TaV₃Ga₂ (No. 12) | r²SCAN | colour CIELAB (L*): 78 | colour CIELAB (a*): 0.00 | colour CIELAB (b*): 1 | colour CIELAB (C*): 1